Simulation summary

At the mBEEF level, rhombohedral Mg7CuO8 in R-3m, No. 166 (remark: another spin order may be lower) shows a total spin moment of 1.00 μB per formula unit.

According to LDA, tetragonal Ti2CoIr2CuGa2 in P-4m2, No. 115 (remark: other calculations of this phase find no net moment) has a total spin moment of 1.17 μB per formula unit.

At the PBE level, tetragonal Fe2Co in I4/mcm, No. 140 shows a total spin moment of 6.8 μB per formula unit.

At the r²SCAN level, rhombohedral Li7IrO6 in R3, No. 146 shows a total spin moment of 0.00 μB per formula unit.

According to HSEsol, L12 Fe3Ga has a total spin moment of 8.02 μB per formula unit.

At the r2SCAN+rVV10 level, Sb2TeS2 in Pnma shows a total spin moment of 0.00 μB per formula unit.

According to r2SCAN+rVV10, beta-GaO(OH) has a total spin moment of 0.00 μB per formula unit.

At the r2SCAN+rVV10 level, tetragonal Cu8Ga in I4/mmm, No. 139 shows a total spin moment of 0.00 μB per formula unit.

According to HSE06, hexagonal WB2P4 in P63/mmc, No. 194 has a total spin moment of 0.00 μB per formula unit.

At the PBEsol level, CrB-type LaGa shows a total spin moment of 0.00 μB per formula unit.

At the PBEsol level, L12 ScAl3 in Pm-3m, No. 221 shows a total spin moment of 0.00 μB per formula unit.

At the r2SCAN+rVV10 level, tetragonal Tl2PbCdTe4 in I-42m, No. 121 shows a total spin moment of 0.00 μB per formula unit.